First-principles data

crystal	symmetry	method	result
Ba3In2O6	No. 139	DFT (r2SCAN)	conventional cell volume (Z = 2) 382.4 Å³; volume per atom 17.38 Å³
Hf2Ti10Mo4N15	No. 139	DFT (r2SCAN)	conventional cell volume (62 atoms) 625.0 Å³